Nd7B8C8TeSeS3 (P1) was studied in r²SCAN+rVV10, where its unit-cell volume (56 atoms) equals 826.0 Å³.